DFT results

orthorhombic Ca2BiO6As (Cmc21, #36), arsenic-site silicon by r2SCAN with HSE06 band edges (remark: further charges may be stable) -> emission linewidth at 300 K for electron capture by the 0 charge state 0.70 eV
orthorhombic Bi2La4S9 (Pnma, #62), sulfur-site fluorine, Wyckoff position 4c at (0.5, 0.25, 0.61) by r2SCAN+rVV10 with HSE06 band edges -> emission linewidth at 300 K for hole capture by the -1 charge state 0.39 eV